Calculated properties

monoclinic TiSn2Se6 (C2/m) / r2SCAN+rVV10 / layer ionisation energy: 6.00 eV / layer electron affinity: 5.72 eV / layer thickness between outermost nuclei: 3.16 Å / layer strain when freed: -0.2 % / layer spacing in the crystal: 6.24 Å / shortest contact between layers: 3.75 Å
orthorhombic YRhC2 (Amm2), +2% uniaxial strain along [010], other dimensions held / DFT (PBEsol) (remark: without LO-TO splitting) / top optical phonon: 1382 cm-1
Ruddlesden-Popper Sr2SnO4 (I4/mmm) / DFT (PBEsol) / mean electron mass: 0.35 m_e
orthorhombic Y3Ga5(110) surface (Pnma), terminated by half a plane of Ga over Y, Y, YGa, Ga, Ga, 2 Ga, Ga, Ga, YGa, Y, Y, 2 Ga and Y / DFT (r2SCAN) / tensile surface stress averaged over directions: 1.5 N/m
tetragonal HgTe (P42/mnm) / HSE06 with spin-orbit coupling / band gap by HSE06 with spin-orbit coupling: 0.00 eV / inversion energy by HSE06 (negative if inverted): -0.22 eV / topological band gap by HSE06: 0.00 eV
trigonal Mn2PdO6 (P-31m), at 600 K / r2SCAN+U+rVV10 / lattice thermal conductivity (a): 59 W/(m K) / lattice thermal conductivity (b): 59 W/(m K) / lattice thermal conductivity (c): 2.4 W/(m K)
Tl2InPaTe4 (P2/m) / r2SCAN+rVV10 / electrons per atom (filled shells, Pa 6d): 2.7 / electrons per atom (filled shells, Pa 5f): 1.7 / band centre from the Fermi level (filled shells, Pa 5f): -1.11 eV / electrons per atom (filled shells, Te 5s): 1.7 / band centre from the Fermi level (filled shells, Te 5s): -11.21 eV / electrons per atom (filled shells, Te 5p): 4.2
orthorhombic Ag3RuF8 (C222) / DFT (r2SCAN) / largest spin moment within a sphere: 1.37 μB
hexagonal Ra3MnN3 (P63/m) / r2SCAN+rVV10 / states at the Fermi level: 0.27 per eV per atom
BaS2 (C2/c), N on S's site, in the growth that favours it most / r2SCAN+rVV10 with HSE06 band edges / formation energy with Fermi level in mid gap: 3.75 eV
orthorhombic Ca2SnS3 (Immm) / hybrid DFT (HSE06) / calculated least direct gap: 1.98 eV / calculated band gap with spin-orbit coupling: 1.91 eV / calculated least direct gap with spin-orbit coupling: 1.92 eV
monoclinic Ag2In2TeSe3 (C2), point defect Co_In, in the growth that favours it most / r2SCAN+rVV10 with HSE06 band edges / formation energy with Fermi level at valence band top (charge +2): 1.35 eV / formation energy with Fermi level at valence band top (charge +1): 1.09 eV / formation energy with Fermi level at valence band top (charge 0): 0.89 eV / formation energy with Fermi level at valence band top (charge -1): 1.30 eV / formation energy with Fermi level at valence band top (charge -2): 3.20 eV
CuAu2Te4 (C2/m) / DFT (r2SCAN) / elastic constant (C44): 17.6 GPa / elastic constant (C55): 20.2 GPa / elastic constant (C66): 16.6 GPa / elastic constant (C15): -4.6 GPa / elastic constant (C25): -3.2 GPa / elastic constant (C35): -1.4 GPa
hexagonal Au2Ga2Sn(0001) surface (P63/mmc), 12.8 Å film / rev-vdW-DF2 (remark: doubtful: it includes the strain energy of another functional's geometry) / surface energy: 0.83 J/m2
Fe2Ni8As (C2/m) / DFT (r2SCAN) / mean Bader basin volume (Fe): 10.3 Å³ / mean Bader basin volume (Ni): 10.9 Å³ / mean Bader basin volume (As): 14.4 Å³
hexagonal Mg15Sb (P-6m2) / DFT (r2SCAN) (remark: metallic, and in good metals electrons carry most of the heat) / bulk over shear modulus: 2.08 / longitudinal sound speed: 5.52 km/s / transverse sound speed: 2.98 km/s / mean sound speed: 3.33 km/s / Debye temperature: 351 K / minimum lattice thermal conductivity: 0.80 W/(m K)
monoclinic SrCu3Ge2(100) surface (C2/m), 7.1 Å film / DFT (r2SCAN) / surface energy: 1.06 J/m2
Cd3BeSe4 (P-43m), (210) surface, ending in Se over 2 Cd, from the bulk band edges / r2SCAN+rVV10 / surface electron affinity: 4.55 eV
monoclinic BaFe2F8 (C2) / hybrid DFT (HSE06) / electronic permittivity: 2.46 / refractive index: 1.57 / birefringence: 0.030 / reflectance below the gap: 0.049 / electronic polarisability: 12.0 Å³ per formula unit
Ni6CoSi7 (P4/mmm) / DFT (r2SCAN) / volume: 10.9 Å³/atom
BC8 Si, +3% uniaxial strain along [001], other dimensions held / GFN1-xTB (tight binding) / lowest optical phonon at the zone centre (negative if imaginary): 141.1 cm⁻¹
hexagonal YBr2F (P63/mmc) / r2SCAN+rVV10 / nearest neighbours (Y–F): 2.28 Å / nearest neighbours (Y–Br): 2.99 Å
RbBa2TaO5 (Immm) / r2SCAN shifted to the HSE06 gap / refractive index at long wavelengths: 1.93 / electronic permittivity: 3.74 / refractive index at 589 nm: 1.98 / birefringence at long wavelengths: 0.063 / birefringence at 589 nm: 0.068 / Abbe number: 33
monoclinic HfO2 (P21/c), S on O's site next to Zr on Hf's site / PBE0 (remark: S_O–Zr_Hf(+6) has rearranged away from the named sites; S_O–Zr_Hf(+6) may not be converged) / transition level above valence band (+6/+4): 1.31 eV
tetragonal AgAl3As2Se2 (P-4m2), point defect Mg_Al, site 2f at 0.5 0.5 0.26, in the growth that favours it most / r2SCAN with HSE06 band edges / formation energy with Fermi level in mid gap: 0.75 eV
monoclinic Ga2AlAs3 (Cc) / DFT (r2SCAN) / shear modulus: 47 GPa / Young's modulus: 116 GPa
Bi-IV (Cmce) / PBEsol + SOC / electron phonon coupling lambda: 2.27 / three lowest branches share of lambda: 35 % / superconducting temperature: 7.6 K / superconducting temperature anisotropic: 7.6 K / superconducting temperature by McMillan's formula: 6.1 K / superconducting temperature by Allen and Dynes formula: 7.5 K; vs measured: Bi (amorphous): electron–phonon coupling constant = 2.46 (tunnelling), superconducting temperature = 6 K (approximate value)
orthorhombic Er2Ni3B6 (Cmmm) / DFT (r2SCAN) / nearest neighbours (B–B): 1.73 Å / nearest neighbours (Ni–B): 2.11 Å / nearest neighbours (Er–B): 2.71 Å
rhombohedral HfNb3O6 (R-3), point defect C_O, site 18f at 0.02 0.2 0.67, in the growth that favours it most / r2SCAN with HSE06 band edges / formation energy with Fermi level at valence band top (charge +2): 2.97 eV / formation energy with Fermi level at valence band top (charge -2): 5.15 eV
sulvanite-type Cu3NbS4 / DFT (r2SCAN) / static permittivity: 6.4
orthorhombic Sc2Pt3Si5(101) surface (Ibam) / DFT (r2SCAN) (remark: on (101), next to Pt) / barrier to splitting gaseous CH4 in r2SCAN: 1.241 eV / barrier to splitting adsorbed CH4 in r2SCAN: 1.38 eV / transition-state energy for splitting CH4 in r2SCAN: 1.24 eV
orthorhombic Ba3ScBi3 (Cmce) / HSEsol / volume: 41.4 Å³/atom